DFT (PBEsol) gives Ba2Ni4Zn3Ga (P-4m2) a volume of 18.3 Å³/atom.
DFT (r2SCAN) gives CoNiPt (I4mm) a reflectance at 450 nm of 64 %, a reflectance at 550 nm of 70 %, a reflectance at 633 nm of 67 % and a reflectance at 650 nm of 66 %.
Stillinger-Weber (force field) gives Cd5SSe3Te (#44) a lowest q = 0 optical phonon frequency ν_opt (minus sign if imaginary) of 50.72 cm⁻¹.
DFT (r2SCAN) gives the Ba-Cu-Al compound BaCu2Al (#194) a modulus of rigidity of 22.3 GPa, an elastic modulus of 58.7 GPa, a Poisson's ratio (μ) of 0.32, a calculated density of 5.26 g/cm^3, a bulk modulus (K) of 52.5 GPa and a universal anisotropy factor AU of 4.1.
DFT (r2SCAN) predicts that Tl5Br4I (#12) (+3% isotropic strain within the (001) plane) has a distance from Tl to its farthest first-shell neighbor of 3.543 Å and an out-of-plane strain ε⊥ for the (001) orientation of -3.875 %.
r²SCAN+rVV10 predicts that La (001) on BaF2 (111) has an equilibrium interfacial distance d0 of 2.54 Å.
DFT (r2SCAN) predicts that samarium tin sulfide (Sm2SnS5) (#55) has an ω_max of 343 cm⁻¹, a highest zone-centre LO frequency of 343 cm⁻¹, an arithmetic mean of the phonon frequencies of 192 cm⁻¹, a first-moment Debye temperature of 367 K, a largest phonon band gap of 0 cm⁻¹ and a vibrational zero-point energy of 35.6 meV per atom.
DFT (r2SCAN) predicts that delta-AuSn (#194) (-1.2% isotropic strain within the (0001) plane) has a lowest q = 0 optical phonon frequency ν_opt (minus sign if imaginary) of 53.85 cm⁻¹.